Formula & Symmetry & Functional & Onset of direct absorption at 10 per μm [eV] & Efficiency of an ideal solar cell 0.5 μm thick by direct absorption [%] \\
\hline
Ni(SO4)2 & C2/m & r2SCAN+U+rVV10 shifted to the HSE06 gap & 1.93 & 22.7 \\